Computed values

| compound | symmetry | method | colour parameter L* | CIE a* | yellowness (b*) | C* |
|---|---|---|---|---|---|---|
| Ca₂Rh₃PdGe₄ | P4̄m2 | DFT-r2SCAN | 80 | 5 | 11 | 12 |